With r2SCAN with independent particles and G0W0's gap, at 589 nm, we obtain for aluminium antimonate (Cmm2, no. 35) (gap: G0W0, wavelength: 589, thickness: 500) a refractive index n at 589 nm (below the direct band gap) of 1.84 and a birefringence at 589 nm (if below the direct band gap) of 0.079.
With r2SCAN+U with independent particles and r2SCAN+U's gap, at 589 nm, we obtain for Gd2Mo4O15 (P2_1/c, no. 14) (gap: own, wavelength: 589, thickness: 30) a refractive index n at 589 nm (below the direct band gap) of 2.17 and a birefringence at 589 nm (if below the direct band gap) of 0.075.
Calculations on distrontium cerium oxide (Pbam, no. 55) (gap: HSE06, wavelength: 589, thickness: 500) with r2SCAN+U with independent particles and HSE06's gap, at 589 nm yield a refractive index n at 589 nm (below the direct band gap) of 1.98 and a birefringence at 589 nm (if below the direct band gap) of 0.052.